With r2SCAN with HSE06 band edges, we obtain for a missing Ho atom (VHo) in zircon-type HoAsO4 (remark: further charges may be stable) a zero-phonon line for electron capture in charge state -2 of 3.62 eV, a lattice relaxation energy for electron capture by the -2 charge state of 1.41 eV, a mean energy of the phonons coupled to electron capture by a center of charge -2 of 60 meV, a lower limit of the Huang-Rhys parameter for electron capture at q = -2 of 23.6, a classical barrier height E_b for radiationless electron capture at defect charge -2 of 0.86 eV and a free-to-bound emission peak (radiative electron capture, initial q = -2) of 2.21 eV.
With r²SCAN, we obtain for Au8Zn3 (C2/m, no. 12) an Au 5d projected DOS at the Fermi level (states/eV per Au atom) of 0.060 and a Zn 3d projected DOS at the Fermi level (states/eV per Zn atom) of 0.005.
With r²SCAN, we obtain for SnSi3C (R3m) a cell parameter a of 3.715 angstrom, a cell length c of 46.57 angstrom, a theoretical density of 3.849 g cm⁻³, a mean nearest-neighbour distance of 2.189 angstrom and a minimum interatomic distance of 1.893 angstrom.
Calculations on C4H2KN3O (P21/c) with r2SCAN+rVV10 yield an average on-site IFC (K) of 42 N/m, an average on-site IFC (C) of 824 N/m, an average on-site IFC (O) of 414 N/m, an average on-site IFC (N) of 690 N/m and an average on-site IFC (H) of 265 N/m.
Calculations on Sr3Ca12Al (P4/mmm, no. 123) with r²SCAN yield a plasma energy ħω_p of 2.43 eV, a root-mean-square Fermi velocity of 3.29 ×10⁵ m/s, a λ × ρ_0 of 30.6 ×10⁻¹⁶ Ω m², a smallest intraband plasma frequency of 2.08 eV, a largest principal plasma frequency of 2.58 eV and a ρλ product along the best axis of 28.1 ×10⁻¹⁶ Ω m².
When Al2O3 (phase not stated) is measured, the static permittivity is 9.4 (ceramic, 293 K). With r²SCAN, we obtain for Al2O3 (Pnnm, no. 58) a total (electronic + ionic) dielectric constant of 7.0.
Calculations on Sc3GeSe2 (Immm, no. 71) with r²SCAN yield an interband ε_2 at 3 eV of 9.8 and an interband ε_2 at 5 eV of 6.3.
With GW (G0W0 from HSE06), we obtain for Rb2SrSn2S4 (C2/m, no. 12) (+2% biaxial strain parallel to (001), zero out-of-plane strain) a theoretical lowest direct bandgap of 2.102 eV.
Calculations on Sc2FeCo5B2 (P4/mbm, no. 127) with r²SCAN yield an electron occupation of the 2p subshell per boron atom of 2.8 and a normalized first moment of the occupied B 2p projected density of states about E_F of -4.01 eV.
Calculations on Cs2LaNpSe4 (P-3m1, no. 164) with r2SCAN+rVV10 yield a μ_0M of 0.17 T.
Calculations on Hf2ZrMn (Cmcm, no. 63) with r2SCAN + spin-orbit coupling yield a m_L(Mn) with spins along the c direction of -0.025 μB and an orbital moment μ_L of Mn for spins parallel to the a axis of -0.031 μB.
Calculations on orthorhombic ZnGeN2 with Boltzmann equation in the hybrid HSE06 yield a proportion of lattice thermal conductivity due to interband phonon tunnelling at 300 K (Boltzmann transport, HSE06) of 0.34 %, a lattice thermal conductivity anisotropy ratio κ_max/κ_min at 300 K (BTE, HSE06) of 1.08, a phonon thermal conductivity κ_ph in the direction where it is lowest, from the Boltzmann equation with HSE06 at 300 K of 61.46 W/(m·K), a HSE06 average phonon linewidth-to-frequency ratio at 300 K of 0.7 % and a direction-averaged lattice thermal conductivity κ_lat at 300 K from the HSE06 phonon BTE of 63.77 W/(m·K).